Calculated properties

1. NiZr$_2$As$_2$ (P6$_3$/mmc, hexagonal), valence-band holes: r²SCAN + spin-orbit coupling (remark: The undoped crystal's own electrons and holes change the coefficient by 10 μV/K or more up to 10²¹ per cm³ at 300 K, up to 10²¹ at 600 K and up to 10²¹ at 900 K, and the second set's often at heavier doping and lower temperature too. Those values, of which some even have their sign reversed, hang on the overlap, and on giving electrons and holes the same relaxation time. r2SCAN can close a real gap. HSE06 gives these bands no gap) Seebeck coefficient at 900 K (doping 1e+18 per cm³) -37 μV/K, Seebeck coefficient at 900 K (doping 1e+19 per cm³) -37 μV/K, Seebeck coefficient at 900 K (doping 1e+20 per cm³) -35 μV/K
2. wurtzite CuI (P6$_3$mc, hexagonal), electrons in the conduction band: r²SCAN + spin-orbit coupling Seebeck coefficient at 900 K (doping 1e+18 per cm³) -424 μV/K, Seebeck coefficient at 900 K (doping 1e+19 per cm³) -233 μV/K, Seebeck coefficient at 900 K (doping 1e+20 per cm³) -88 μV/K
3. SnCa$_5$S$_6$ (C2/m, monoclinic), valence-band holes: HSE06 + spin-orbit coupling Seebeck coefficient at 900 K (doping 1e+18 per cm³) 759 μV/K, Seebeck coefficient at 900 K (doping 1e+19 per cm³) 561 μV/K, Seebeck coefficient at 900 K (doping 1e+20 per cm³) 362 μV/K, Seebeck coefficient at 900 K (doping 1e+21 per cm³) 158 μV/K
4. SbB$_3$O$_6$ (C2, monoclinic), electrons in the conduction band: r²SCAN + spin-orbit coupling Seebeck coefficient at 900 K (doping 1e+18 per cm³) -639 μV/K, Seebeck coefficient at 900 K (doping 1e+19 per cm³) -442 μV/K, Seebeck coefficient at 900 K (doping 1e+20 per cm³) -250 μV/K, Seebeck coefficient at 900 K (doping 1e+21 per cm³) -99 μV/K
5. SiC (P3m1, trigonal), valence-band holes: r²SCAN + spin-orbit coupling Seebeck coefficient at 900 K (doping 1e+18 per cm³) 740 μV/K, Seebeck coefficient at 900 K (doping 1e+21 per cm³) 163 μV/K
6. LaF$_3$ (P6$_3$cm, hexagonal), valence-band holes: r²SCAN + spin-orbit coupling Seebeck coefficient at 900 K (doping 1e+18 per cm³) 824 μV/K, Seebeck coefficient at 900 K (doping 1e+19 per cm³) 626 μV/K, Seebeck coefficient at 900 K (doping 1e+20 per cm³) 429 μV/K, Seebeck coefficient at 900 K (doping 1e+21 per cm³) 236 μV/K
7. WMg$_3$O$_6$ (R$\bar{3}$, rhombohedral), valence-band holes: r²SCAN + spin-orbit coupling (remark: The holes are so heavy that they may hop rather than move in bands, which the calculation assumes) Seebeck coefficient at 900 K (doping 1e+18 per cm³) 845 μV/K, Seebeck coefficient at 900 K (doping 1e+19 per cm³) 647 μV/K, Seebeck coefficient at 900 K (doping 1e+20 per cm³) 448 μV/K, Seebeck coefficient at 900 K (doping 1e+21 per cm³) 249 μV/K
8. Ca2In2O5 (Ima2), holes: r²SCAN + spin-orbit coupling Seebeck coefficient at 900 K (doping 1e+18 per cm³) 653 μV/K, Seebeck coefficient at 900 K (doping 1e+19 per cm³) 454 μV/K, Seebeck coefficient at 900 K (doping 1e+20 per cm³) 256 μV/K, Seebeck coefficient at 900 K (doping 1e+21 per cm³) 67 μV/K
9. Si$_2$BAs (I$\bar{4}$2d, tetragonal), electrons in the conduction band: r²SCAN + spin-orbit coupling (remark: The undoped crystal's own electrons and holes change the coefficient by 10 μV/K or more up to 10¹⁸ per cm³ at 300 K, up to 10¹⁹ at 600 K and up to 10²⁰ at 900 K, and the second set's often at heavier doping and lower temperature too. Those values hang on the gap, and on giving electrons and holes the same relaxation time. r2SCAN usually makes a gap too narrow. HSE06 gives these bands a gap of 0.58 eV) Seebeck coefficient at 900 K (doping 1e+18 per cm³) -9 μV/K, Seebeck coefficient at 900 K (doping 1e+19 per cm³) -67 μV/K, Seebeck coefficient at 900 K (doping 1e+20 per cm³) -187 μV/K, Seebeck coefficient at 900 K (doping 1e+21 per cm³) -65 μV/K
10. HgAg$_2$GeTe$_3$S (Cm, monoclinic), valence-band holes: HSE06 + spin-orbit coupling Seebeck coefficient at 900 K (doping 1e+18 per cm³) 169 μV/K, Seebeck coefficient at 900 K (doping 1e+19 per cm³) 414 μV/K, Seebeck coefficient at 900 K (doping 1e+20 per cm³) 250 μV/K, Seebeck coefficient at 900 K (doping 1e+21 per cm³) 117 μV/K
11. Al$_2$Zn$_3$Te$_6$ (R3, rhombohedral), electrons in the conduction band: HSE06 + spin-orbit coupling Seebeck coefficient at 900 K (doping 1e+18 per cm³) -748 μV/K, Seebeck coefficient at 900 K (doping 1e+19 per cm³) -549 μV/K, Seebeck coefficient at 900 K (doping 1e+20 per cm³) -351 μV/K, Seebeck coefficient at 900 K (doping 1e+21 per cm³) -156 μV/K
12. antiperovskite Sr$_3$SbN (Pm$\bar{3}$m, cubic), valence-band holes: r²SCAN + spin-orbit coupling (remark: The undoped crystal's own electrons and holes change the coefficient by 10 μV/K or more up to 10¹⁸ per cm³ at 600 K and up to 10¹⁹ at 900 K, and the second set's often at heavier doping and lower temperature too. Those values, of which some even have their sign reversed, hang on the gap, and on giving electrons and holes the same relaxation time. r2SCAN usually makes a gap too narrow. HSE06 gives these bands a gap of 0.86 eV) Seebeck coefficient at 900 K (doping 1e+18 per cm³) -18 μV/K, Seebeck coefficient at 900 K (doping 1e+19 per cm³) 323 μV/K, Seebeck coefficient at 900 K (doping 1e+20 per cm³) 243 μV/K, Seebeck coefficient at 900 K (doping 1e+21 per cm³) 115 μV/K
13. Cd$_2$HgO$_3$ (R$\bar{3}$m, rhombohedral), electrons in the conduction band: r²SCAN + spin-orbit coupling (remark: The undoped crystal's own electrons and holes change the coefficient by 10 μV/K or more up to 10¹⁸ per cm³ at 600 K and up to 10¹⁹ at 900 K, and the second set's often at heavier doping and lower temperature too. Those values hang on the gap, and on giving electrons and holes the same relaxation time. r2SCAN usually makes a gap too narrow. HSE06 gives these bands a gap of 1.35 eV) Seebeck coefficient at 900 K (doping 1e+18 per cm³) -138 μV/K, Seebeck coefficient at 900 K (doping 1e+19 per cm³) -180 μV/K, Seebeck coefficient at 900 K (doping 1e+20 per cm³) -93 μV/K
14. HfSrO$_3$ (Imma, orthorhombic), electrons in the conduction band: r²SCAN + spin-orbit coupling Seebeck coefficient at 900 K (doping 1e+18 per cm³) -624 μV/K, Seebeck coefficient at 900 K (doping 1e+19 per cm³) -427 μV/K, Seebeck coefficient at 900 K (doping 1e+20 per cm³) -242 μV/K, Seebeck coefficient at 900 K (doping 1e+21 per cm³) -119 μV/K
15. 1T-HfTe$_2$, valence-band holes: HSE06 + spin-orbit coupling Seebeck coefficient at 900 K (doping 1e+18 per cm³) -41 μV/K, Seebeck coefficient at 900 K (doping 1e+19 per cm³) -40 μV/K, Seebeck coefficient at 900 K (doping 1e+20 per cm³) -29 μV/K, Seebeck coefficient at 900 K (doping 1e+21 per cm³) 37 μV/K
16. TiAl3-type Ga$_3$Nb, electrons in the conduction band: r²SCAN + spin-orbit coupling (remark: The undoped crystal's own electrons and holes change the coefficient by 10 μV/K or more up to 10²¹ per cm³ at 300 K, up to 10²¹ at 600 K and up to 10²¹ at 900 K, and the second set's often at heavier doping and lower temperature too. Those values, of which some even have their sign reversed, hang on the overlap, and on giving electrons and holes the same relaxation time. HSE06 gives these bands no gap) Seebeck coefficient at 900 K (doping 1e+18 per cm³) 7 μV/K, Seebeck coefficient at 900 K (doping 1e+19 per cm³) 6 μV/K, Seebeck coefficient at 900 K (doping 1e+20 per cm³) 4 μV/K, Seebeck coefficient at 900 K (doping 1e+21 per cm³) -18 μV/K